DFT results

r2SCANh run on Al2SnO4 (Ama2) finished: conventional cell volume = 390.9 Å³, number of formula units Z = 4